Simulation summary

Cs2PoSe (Pnma, orthorhombic) by r²SCAN+rVV10 → cell volume V 696.0 Å³, number of formula units Z 4
Ti4V2CN5 (P3m1, trigonal) by PET-OMAD-S (machine-learned potential) → volume of the conventional unit cell (Z = 1) 108.2 Å³
Cs2Sc2Bi2S (I4/mmm) by PET-MAD-S 1.6 (machine-learned potential) → conventional cell volume (14 atoms) 498.0 Å³
Li2CdZnGeO5 (P21, monoclinic) by SCAN → unit-cell volume (Z = 4) 469.6 Å³
Ba2N2Te (C2/m) by HSE → unit cell volume (Z = 2) 279.3 Å³
Cs2TaBrCl3I2 (Fmm2, orthorhombic) by HSE → unit-cell volume 1391 Å³, number of atoms in the cell 36, volume per atom 38.65 Å³
PdNiSi (P4/nmm, tetragonal) by r²SCAN+rVV10 → cell volume (Z = 2) 74.75 Å³
YN (P63/mmc, hexagonal) by PET-OMat-S (machine-learned potential) → volume of the conventional unit cell (Z = 2) 69.03 Å³
MnPd2In (Fm-3m) by PET-OMat-S (machine-learned potential) → unit cell volume (16 atoms) 264.0 Å³, volume per atom 16.50 Å³
TlInSi2Se6 (P1) by r²SCAN+rVV10 → volume of the conventional unit cell (Z = 2) 547.6 Å³
RbNaTe (P4/nmm, tetragonal) by r²SCAN → cell volume V (6 atoms) 225.3 Å³
Co2NiAl4 (R3m, rhombohedral) by GGA-PBEsol → unit cell volume (hexagonal axes) 264.2 Å³, number of formula units Z 3
AgNi2AlO4 (I-42m, tetragonal) by r²SCAN+rVV10 → cell volume V 183.9 Å³, number of atoms in the cell 16
CsZnP (P4/nmm, tetragonal) by r²SCAN+rVV10 → cell volume V 154.7 Å³, number of atoms in the cell 6
AgBC4N4 (P-43m) by PET-OMAD-S (machine-learned potential) → unit-cell volume 184.3 Å³, number of atoms in the cell 10
FeB-type TiSi (Pnma, orthorhombic) by PET-OMat-S (machine-learned potential) → unit cell volume (8 atoms) 119.6 Å³, volume per atom 14.94 Å³
LaSnTe3 (C2/m) by r²SCAN+rVV10 → volume of the unit cell (Z = 4) 710.2 Å³, volume per atom 35.51 Å³
ZnAs (Pbca) by PBE+D3 → cell volume 306.2 Å³, number of atoms in the cell 16, volume per atom 19.14 Å³
In5GaP3Sb3 (P3m1, trigonal) by r²SCAN → conventional cell volume (12 atoms) 351.4 Å³
NiAs-type VTe (P63/mmc, hexagonal) by r²SCAN+rVV10 → unit cell volume 90.16 Å³, number of formula units Z 2
antifluorite K2O (Fm-3m, cubic) by MACE-MPA-0 (a learned potential that was trained on PBE), at its own relaxed structure and not DFT's → volume of the unit cell 276.1 Å³, number of atoms in the cell 12
AgAlTe2 (P3m1, trigonal) by r²SCAN+D3(BJ) → cell volume V 105.8 Å³, number of formula units Z 1, volume per atom 26.45 Å³
TmBe3N3 (P63/mmc, hexagonal) by r²SCAN → unit cell volume 124.2 Å³, number of atoms in the cell 14
RuCo2NiSi2 (P3m1, trigonal) by GGA-PBEsol → unit cell volume (Z = 1) 66.20 Å³